Calculations on CaMgAg$_2$Ga$_2$ [#164] with r²SCAN yield an occupation n_4d per Ag atom of 9.8, a silver 4d band centre (filled states only, Fermi level at zero) of -5.46 eV, an occupation n_4s per Ga atom of 1.6, a gallium 4s band centre (filled states only, Fermi level at zero) of -6.34 eV, an occupation n_4p per Ga atom of 3.0 and a gallium 4p band centre (filled states only, Fermi level at zero) of -2.38 eV.

Calculations on Rb$_4$B$_9$Se$_9$ [#2] with r²SCAN yield an occupation n_4p per Rb atom of 6.0, a Rb 4p-band center vs. VBM (occupied states) of -10.79 eV, an occupation n_2p per B atom of 2.4, an occupation n_4p per Se atom of 4.5 and a Se 4p-band center vs. VBM (occupied states) of -2.21 eV.